DFT results

hexagonal gallium nitride; GGA-PBE; volume of the conventional unit cell (4 atoms): 47.05 Å³
Cu3Si (P63/mmc); r2SCAN+D4; unit cell volume: 91.88 Å³; number of atoms in the cell: 8
AlCuIr2 (P4mm); PET-MAD-S 1.6 (machine-learned potential); unit cell volume (Z = 1): 53.04 Å³; volume per atom: 13.26 Å³
Se7TaTeW3 (P3m1); rev-vdW-DF2; volume of the unit cell (Z = 1): 263.0 Å³; volume per atom: 21.92 Å³
Ni2O5Sr3 (Immm); r2SCAN+U; volume of the conventional unit cell: 271.2 Å³; number of atoms in the cell: 20
CuF6FeTl2 (Fm-3m); r2SCAN+rVV10; volume of the conventional unit cell (40 atoms): 568.4 Å³; volume per atom: 14.21 Å³
O6OsRuSr (P312); HSE; unit cell volume: 123.6 Å³; number of atoms in the cell: 9; volume per atom: 13.73 Å³
Y3Os8B6 (Fmmm); r2SCAN+rVV10; cell volume V (68 atoms): 915.3 Å³
IrSbZn2 (Cmc2_1); r2SCAN+rVV10; unit cell volume (Z = 8): 548.8 Å³
HgPbSe4Tl2 (I-42m); r2SCAN+rVV10; unit-cell volume (Z = 2): 449.3 Å³
Ni2Pu2Sn (P4/mbm); r²SCAN (remark: not the ground state); volume of the conventional unit cell: 200.5 Å³; number of formula units Z: 2
SnAg3Au3In5 (P3m1); r²SCAN; volume of the unit cell: 272.6 Å³; number of formula units Z: 1; volume per atom: 22.71 Å³